crystal & space group & observed & method & HSE06 lattice thermal conductivity in the a direction at 300 K from the phonon BTE [W m⁻¹ K⁻¹] & phononic thermal conductivity κ_ph parallel to the crystallographic b axis at 300 K from the BTE at the HSE06 level [W m⁻¹ K⁻¹] & lattice thermal cond. κ_latt ∥ c (T = 300 K, HSE06, Boltzmann eq.) [W m⁻¹ K⁻¹] & mean free path above which phonons carry half of the heat at 300 K (Boltzmann transport, HSE06) [nm] & isotropic average of κ_l at 300 K in the absence of isotopic disorder (HSE06 Boltzmann transport calculation) [W m⁻¹ K⁻¹] & τ_4ph⁻¹/τ_tot⁻¹ for heat-carrying phonons at T = 300 K (HSE06, Boltzmann equation) [%] \\
\hline
Ta2O5 & Pmmn & Ta2O5 (phase not stated): thermal conductivity = 0.12 W/(m K) (cross-plane, 0.5-2.0 um sputtered film on silicon), thermal conductivity = 0.2 W/(m K) (thin film coating, photothermal displacement) & HSE06 & 11.56 & 5.95 & 19.04 & 17.9 & 12.20 & 9.2 \\